When CaLa6Zn2 [C2/m] is calculated with DFT-r2SCAN, the μ_0M_s is 0.018 T and the degree of spin polarisation at the Fermi energy is 4 %.
When TiCoPt₂ [I4/mmm] is calculated with DFT-r2SCAN, the μ_0M_s is 0.37 T and the degree of spin polarisation at the Fermi energy is 1 %.